First-principles data

DFT (r2SCAN) predicts that Tm8CoIn3 [No. 186] has an energy above the hull (EAH) of 0.0 meV atom⁻¹, a N(EF) of 0.11 per eV per atom, a Sommerfeld parameter γ from the bare DOS at EF of 3.2 mJ/(mol K²), a crystal density of 9.47 g/cm^3 and a total magnetic moment without the 4f contribution of 0.00 μB per formula unit.
DFT (r2SCAN) gives CoZr3S6 [No. 148] an energy above the hull (EAH) of 23 meV atom⁻¹, an energy of cohesion of 5.54 eV atom⁻¹, a N(EF) of 0.34 per eV per atom, a Sommerfeld parameter γ from the bare DOS at EF of 8.0 mJ/(mol K²) and a crystal density of 4.40 g/cm^3.
DFT (r2SCAN) predicts that YSc4Se6 [No. 63] has an energy above the hull (EAH) of 31 meV atom⁻¹, an energy of cohesion of 5.17 eV atom⁻¹, a N(EF) of 0.39 per eV per atom, a Sommerfeld parameter γ from the bare DOS at EF of 10.0 mJ/(mol K²) and a crystal density of 5.08 g/cm^3.
r2SCAN+rVV10 predicts that Sn3Te2S2 [C2/m] has an energy above the hull (EAH) of 56 meV atom⁻¹, an energy of cohesion of 3.41 eV atom⁻¹, a N(EF) of 0.39 per eV per atom, a Sommerfeld parameter γ from the bare DOS at EF of 6.37 mJ/(mol K²), a crystal density of 5.58 g/cm^3 and a ΔHf (incl. SOC) of -0.324 eV atom⁻¹.
DFT (r2SCAN) gives CuAgZn5 [No. 123] an energy above the hull (EAH) of 74 meV atom⁻¹, an energy of cohesion of 2.02 eV atom⁻¹, a N(EF) of 0.27 per eV per atom, a Sommerfeld parameter γ from the bare DOS at EF of 4.48 mJ/(mol K²) and a crystal density of 7.88 g/cm^3.
DFT (r2SCAN) gives Pd6Cu2Ga [No. 69] an energy above the hull (EAH) of 0.0 meV atom⁻¹, an energy of cohesion of 4.21 eV atom⁻¹, a N(EF) of 0.43 per eV per atom, a Sommerfeld parameter γ from the bare DOS at EF of 9.00 mJ/(mol K²) and a crystal density of 11 g/cm^3.
DFT (r2SCAN) predicts that MnZnAl2 [No. 139] has an energy above the hull (EAH) of 0.0 meV atom⁻¹, an energy of cohesion of 3.19 eV atom⁻¹, a N(EF) of 0.24 per eV per atom, a Sommerfeld parameter γ from the bare DOS at EF of 2.24 mJ/(mol K²) and a crystal density of 5.12 g/cm^3.
DFT (r2SCAN) predicts that Sr8Mg2Ag [No. 12] has an energy above the hull (EAH) of 61 meV atom⁻¹, an energy of cohesion of 1.90 eV atom⁻¹, a N(EF) of 1.19 per eV per atom, a Sommerfeld parameter γ from the bare DOS at EF of 30.9 mJ/(mol K²) and a crystal density of 2.96 g/cm^3.